Simulation summary

formula; symmetry; theory; result
BeP2; P21/c; DFT (r2SCAN); volume of the conventional unit cell (Z = 8) 389.8 Å³
PtV2S7; C2/m; r2SCAN+D4; "volume of the conventional unit cell 731.6 Å³; number of atoms in the cell 40"
YInTe2; R-3m; DFT (r2SCAN); "volume of the conventional unit cell (hexagonal axes) 409.1 Å³; number of formula units Z 3"
Th2Pd2Bi; P4/mbm; DFT (r2SCAN); "volume of the conventional unit cell 246.7 Å³; number of formula units Z 2"
RuCo2NiSi8; R3m; DFT-PBE; "volume of the conventional unit cell (hexagonal axes) 485.7 Å³; number of atoms in the cell 36; volume per atom 13.49 Å³"
KZnAs; P6_3/mmc; hybrid DFT (HSE06); "volume of the conventional unit cell 160.7 Å³; number of atoms in the cell 6"
matlockite (PbFCl); P4/nmm; DFT-PBEsol; "volume of the conventional unit cell 118.5 Å³; number of atoms in the cell 6"
zircon (ZrSiO4); -; DFT (r2SCAN); "volume of the conventional unit cell 262.8 Å³; number of atoms in the cell 24"
ZrTaW2C4; C2/m; MACE-MPA-0 (machine-learned potential); "volume of the conventional unit cell 180.0 Å³; number of formula units Z 2"
Pb6CdSe7; I4/mmm; DFT (r2SCAN); volume of the conventional unit cell (Z = 2) 804.1 Å³
Mo2Re2S5Te3; P3m1; r2SCAN+D3(BJ); "volume of the conventional unit cell 244.3 Å³; number of atoms in the cell 12; volume per atom 20.36 Å³"
Zn2Si; Fm-3m; r2SCAN+D4; volume of the conventional unit cell (Z = 4) 196.7 Å³
ZrN; P-62m; optB88-vdW; "volume of the conventional unit cell 79.64 Å³; number of formula units Z 3"
NaBa2Sr2Ta3O12; Fmmm; hybrid DFT (HSE06); "volume of the conventional unit cell 1103 Å³; number of formula units Z 4; volume per atom 13.79 Å³"
NiGa; P6/mmm; DFT (r2SCAN); "volume of the conventional unit cell 83.22 Å³; number of formula units Z 3"
SrLiSeF; P4/nmm; DFT (r2SCAN); volume of the conventional unit cell (8 atoms) 152.4 Å³